Simulation summary

At the r2SCAN+U level, MgMn2O4 in Cc shows a bulk over shear modulus of 2.56, a longitudinal sound speed of 7.55 km/s, a transverse sound speed of 3.83 km/s, a mean sound speed of 4.29 km/s, a Debye temperature of 579 K and a minimum lattice thermal conductivity of 1.7 W/(m K).

According to r2SCAN, ordered Rb$_{0.875}$Na$_{0.125}$Si in Pa$\bar{3}$ has a bulk over shear modulus of 2.04, a longitudinal sound speed of 3.24 km/s, a transverse sound speed of 1.76 km/s, a mean sound speed of 1.97 km/s, a Debye temperature of 179 K and a minimum lattice thermal conductivity of 0.35 W/(m K).

According to r2SCAN, PdLa$_{2}$N$_{2}$ in I4/mmm has a bulk over shear modulus of 2.21, a longitudinal sound speed of 4.93 km/s, a transverse sound speed of 2.62 km/s, a mean sound speed of 2.93 km/s, a Debye temperature of 333 K and a minimum lattice thermal conductivity of 0.83 W/(m K).

At the r2SCAN level, SiPN$_{3}$ in Cc shows a bulk over shear modulus of 1.27, a longitudinal sound speed of 10.0 km/s, a transverse sound speed of 6.22 km/s, a mean sound speed of 6.86 km/s, a Debye temperature of 912 K and a minimum lattice thermal conductivity of 2.5 W/(m K).

According to r2SCAN+U+rVV10, Fe$_{2}$Tl$_{2}$Cl$_{7}$ in Cm has a bulk over shear modulus of 2.68, a longitudinal sound speed of 1.86 km/s, a transverse sound speed of 0.93 km/s, a mean sound speed of 1.04 km/s, a Debye temperature of 100 K and a minimum lattice thermal conductivity of 0.21 W/(m K).

At the r2SCAN+rVV10 level, C$_{3}$H$_{5}$BrCuN$_{3}$S in P2$_{1}$/c shows a bulk over shear modulus of 2.60, a longitudinal sound speed of 3.12 km/s, a transverse sound speed of 1.57 km/s, a mean sound speed of 1.76 km/s, a Debye temperature of 228 K and a minimum lattice thermal conductivity of 0.66 W/(m K).

At the r2SCAN level, yttrium disilicide (YSi$_{2}$) in C2/m (remark: metallic, and in good metals electrons carry most of the heat) shows a bulk over shear modulus of 1.54, a longitudinal sound speed of 6.56 km/s, a transverse sound speed of 3.87 km/s, a mean sound speed of 4.29 km/s, a Debye temperature of 472 K and a minimum lattice thermal conductivity of 1.1 W/(m K).

At the r2SCAN level, IrNbGe in Pnma (remark: metallic, and in good metals electrons carry most of the heat) shows a bulk over shear modulus of 2.36, a longitudinal sound speed of 5.46 km/s, a transverse sound speed of 2.84 km/s, a mean sound speed of 3.18 km/s, a Debye temperature of 379 K and a minimum lattice thermal conductivity of 0.99 W/(m K).

According to r2SCAN, Al$_{9}$La$_{2}$Ca in R$\bar{3}$m (remark: metallic, and in good metals electrons carry most of the heat) has a bulk over shear modulus of 2.20, a longitudinal sound speed of 5.46 km/s, a transverse sound speed of 2.90 km/s, a mean sound speed of 3.24 km/s, a Debye temperature of 350 K and a minimum lattice thermal conductivity of 0.82 W/(m K).

According to r2SCAN+U, AlFeSrO$_{4}$ in I$\bar{4}$ has a bulk over shear modulus of 2.32, a longitudinal sound speed of 4.89 km/s, a transverse sound speed of 2.56 km/s, a mean sound speed of 2.86 km/s, a Debye temperature of 346 K and a minimum lattice thermal conductivity of 0.92 W/(m K).

At the r2SCAN level, HfPtCuAl in F-43m (remark: metallic, and in good metals electrons carry most of the heat) shows a bulk over shear modulus of 5.05, a longitudinal sound speed of 4.24 km/s, a transverse sound speed of 1.68 km/s, a mean sound speed of 1.90 km/s, a Debye temperature of 226 K and a minimum lattice thermal conductivity of 0.68 W/(m K).

At the r2SCAN level, Sn$_{2}$PtIr in P$\bar{3}$m1 (remark: metallic, and in good metals electrons carry most of the heat) shows a bulk over shear modulus of 2.80, a longitudinal sound speed of 4.22 km/s, a transverse sound speed of 2.08 km/s, a mean sound speed of 2.33 km/s, a Debye temperature of 256 K and a minimum lattice thermal conductivity of 0.64 W/(m K).

At the r2SCAN level, Dy2Ru2O7 in Fd-3m shows a bulk over shear modulus of 2.18, a longitudinal sound speed of 6.49 km/s, a transverse sound speed of 3.46 km/s, a mean sound speed of 3.87 km/s, a Debye temperature of 505 K and a minimum lattice thermal conductivity of 1.4 W/(m K).

According to r2SCAN+rVV10, MoWTeSe$_{3}$ in P$\bar{6}$m2 has a bulk over shear modulus of 1.38, a longitudinal sound speed of 3.41 km/s, a transverse sound speed of 2.07 km/s, a mean sound speed of 2.29 km/s, a Debye temperature of 244 K and a minimum lattice thermal conductivity of 0.54 W/(m K).

According to r2SCAN, HfYLa$_{2}$N$_{4}$ in P2/m (remark: metallic, and in good metals electrons carry most of the heat) has a bulk over shear modulus of 1.60, a longitudinal sound speed of 6.20 km/s, a transverse sound speed of 3.62 km/s, a mean sound speed of 4.02 km/s, a Debye temperature of 481 K and a minimum lattice thermal conductivity of 1.2 W/(m K).

According to r2SCAN, Nb$_{3}$GaBa$_{4}$O$_{12}$ in Im$\bar{3}$m (remark: metallic, and in good metals electrons carry most of the heat) has a bulk over shear modulus of 1.94, a longitudinal sound speed of 6.64 km/s, a transverse sound speed of 3.67 km/s, a mean sound speed of 4.09 km/s, a Debye temperature of 511 K and a minimum lattice thermal conductivity of 1.4 W/(m K).

At the r2SCAN level, CaPtInGa in C2/m (remark: metallic, and in good metals electrons carry most of the heat) shows a bulk over shear modulus of 2.14, a longitudinal sound speed of 3.76 km/s, a transverse sound speed of 2.02 km/s, a mean sound speed of 2.25 km/s, a Debye temperature of 243 K and a minimum lattice thermal conductivity of 0.57 W/(m K).

According to r2SCAN, Ca4Co3C5 in P-1 has a bulk over shear modulus of 2.33, a longitudinal sound speed of 6.06 km/s, a transverse sound speed of 3.17 km/s, a mean sound speed of 3.54 km/s, a Debye temperature of 420 K and a minimum lattice thermal conductivity of 1.1 W/(m K).

At the r2SCAN level, MgZrPt2Al2 in P-3m1 (remark: metallic, and in good metals electrons carry most of the heat) shows a bulk over shear modulus of 2.65, a longitudinal sound speed of 4.82 km/s, a transverse sound speed of 2.41 km/s, a mean sound speed of 2.71 km/s, a Debye temperature of 315 K and a minimum lattice thermal conductivity of 0.82 W/(m K).

According to r2SCAN, ZnTa$_{4}$B in P4/mcc (remark: metallic, and in good metals electrons carry most of the heat) has a bulk over shear modulus of 1.67, a longitudinal sound speed of 5.13 km/s, a transverse sound speed of 2.96 km/s, a mean sound speed of 3.29 km/s, a Debye temperature of 397 K and a minimum lattice thermal conductivity of 1.0 W/(m K).

At the r2SCAN level, Lu$_{3}$GdS$_{6}$ in P2$_{1}$/m shows a bulk over shear modulus of 2.03, a longitudinal sound speed of 4.50 km/s, a transverse sound speed of 2.45 km/s, a mean sound speed of 2.74 km/s, a Debye temperature of 290 K and a minimum lattice thermal conductivity of 0.66 W/(m K).

According to r2SCAN, HfNbSnB in P-3m1 (remark: metallic, and in good metals electrons carry most of the heat) has a bulk over shear modulus of 1.65, a longitudinal sound speed of 4.99 km/s, a transverse sound speed of 2.89 km/s, a mean sound speed of 3.21 km/s, a Debye temperature of 368 K and a minimum lattice thermal conductivity of 0.89 W/(m K).

According to r2SCAN, ZnPtRhNi in I$\bar{4}$m2 (remark: metallic, and in good metals electrons carry most of the heat) has a bulk over shear modulus of 2.90, a longitudinal sound speed of 4.85 km/s, a transverse sound speed of 2.36 km/s, a mean sound speed of 2.65 km/s, a Debye temperature of 333 K and a minimum lattice thermal conductivity of 0.95 W/(m K).

At the r2SCAN level, Ga$_{4}$V$_{8}$CN$_{3}$ in P$\bar{3}$m1 (remark: metallic, and in good metals electrons carry most of the heat) shows a bulk over shear modulus of 1.39, a longitudinal sound speed of 6.73 km/s, a transverse sound speed of 4.08 km/s, a mean sound speed of 4.51 km/s, a Debye temperature of 593 K and a minimum lattice thermal conductivity of 1.6 W/(m K).